Calculated properties

Zr9Mo4S (P63/mmc, #194) by r²SCAN → optical dielectric constant (real part, 633 nm) 2.6, imaginary permittivity ε″ at 633 nm 29
Rh4GaSi3 (R3, #146) by r²SCAN → optical dielectric constant (real part, 633 nm) 12, imaginary permittivity ε″ at 633 nm 11
AgIn5O8 (F-43m, #216) by r²SCAN → optical dielectric constant (real part, 633 nm) 4.1, imaginary permittivity ε″ at 633 nm 0.36
La2NiIr3Ga4 (P-4m2, #115) by r²SCAN → optical dielectric constant (real part, 633 nm) 0.85, imaginary permittivity ε″ at 633 nm 18
La6ScSe8 (Fm-3m, #225) by r²SCAN+rVV10 → optical dielectric constant (real part, 633 nm) 2.2, imaginary permittivity ε″ at 633 nm 2.2
ScAuIn (P63/mmc) by r²SCAN → optical dielectric constant (real part, 633 nm) -3.5, imaginary permittivity ε″ at 633 nm 19
NdAuIn (P-62m, #189) by r²SCAN → optical dielectric constant (real part, 633 nm) 2.3, imaginary permittivity ε″ at 633 nm 24
LaIrCuGe2 (I-4m2) by r²SCAN → optical dielectric constant (real part, 633 nm) 3.3, imaginary permittivity ε″ at 633 nm 13
Y4GeSe2S (P2/m) by r²SCAN → optical dielectric constant (real part, 633 nm) 3.7, imaginary permittivity ε″ at 633 nm 5.3
Cu8Au4Ga (Pmm2) by r²SCAN → optical dielectric constant (real part, 633 nm) -13, imaginary permittivity ε″ at 633 nm 11
La3Ga2Ge2 (C2/m, #12) by r²SCAN → optical dielectric constant (real part, 633 nm) 6.0, imaginary permittivity ε″ at 633 nm 18
Mg4AuBi (Pmc21, #26) by r²SCAN → optical dielectric constant (real part, 633 nm) -0.34, imaginary permittivity ε″ at 633 nm 28
ZnGa8Al5 (I-4, #82) by r²SCAN → optical dielectric constant (real part, 633 nm) -36, imaginary permittivity ε″ at 633 nm 40
Hf2ZrGaN (Cmcm, #63) by r²SCAN → optical dielectric constant (real part, 633 nm) 4.3, imaginary permittivity ε″ at 633 nm 18
Ni7GaAs2Te2 (I4/mmm, #139) by r²SCAN → optical dielectric constant (real part, 633 nm) -10, imaginary permittivity ε″ at 633 nm 18
Ag2Au9Ga (P4/mmm) by r²SCAN → optical dielectric constant (real part, 633 nm) -13, imaginary permittivity ε″ at 633 nm 5.4
Ta4CoGe (P4/mcc, #124) by r²SCAN → optical dielectric constant (real part, 633 nm) 8.0, imaginary permittivity ε″ at 633 nm 24
V3Mo3Ru (P21/m) by r²SCAN → optical dielectric constant (real part, 633 nm) -2.2, imaginary permittivity ε″ at 633 nm 34
Mg2Fe3Ge (P63/mmc) by r²SCAN → optical dielectric constant (real part, 633 nm) 4.3, imaginary permittivity ε″ at 633 nm 26
BaScMg4 (F-43m, #216) by r²SCAN → optical dielectric constant (real part, 633 nm) 5.3, imaginary permittivity ε″ at 633 nm 13
Sc5Pd6Al (Immm) by r²SCAN → optical dielectric constant (real part, 633 nm) -4.1, imaginary permittivity ε″ at 633 nm 5.6
ScMg2Cu9 (R-3m, #166) by r²SCAN → optical dielectric constant (real part, 633 nm) -12, imaginary permittivity ε″ at 633 nm 12
Y2ScP3 (I4/mmm, #139) by r²SCAN → optical dielectric constant (real part, 633 nm) 8.4, imaginary permittivity ε″ at 633 nm 12
Sc4NiPt2Zn (R-3m, #166) by r²SCAN → optical dielectric constant (real part, 633 nm) -2.3, imaginary permittivity ε″ at 633 nm 7.0
MgIrGe2 (Cmcm, #63) by r²SCAN → optical dielectric constant (real part, 633 nm) 5.4, imaginary permittivity ε″ at 633 nm 19
Ta2C (P-31m, #162) by r²SCAN → optical dielectric constant (real part, 633 nm) 6.7, imaginary permittivity ε″ at 633 nm 19
Cr3Si-type Ta3Pt by r²SCAN → optical dielectric constant (real part, 633 nm) 1.6, imaginary permittivity ε″ at 633 nm 36
Y2Ru3Ge (R-3m, #166) by r²SCAN → optical dielectric constant (real part, 633 nm) -8.0, imaginary permittivity ε″ at 633 nm 20
Y3Ni8Zn (R3m) by r²SCAN → optical dielectric constant (real part, 633 nm) -5.4, imaginary permittivity ε″ at 633 nm 21
ScPt5 (P-62m, #189) by r²SCAN → optical dielectric constant (real part, 633 nm) -12, imaginary permittivity ε″ at 633 nm 21
NbAu4Zn (P4/mmm, #123) by r²SCAN → optical dielectric constant (real part, 633 nm) -7.8, imaginary permittivity ε″ at 633 nm 12
YAu2Al4Si (P4/nmm, #129) by r²SCAN → optical dielectric constant (real part, 633 nm) 5.4, imaginary permittivity ε″ at 633 nm 20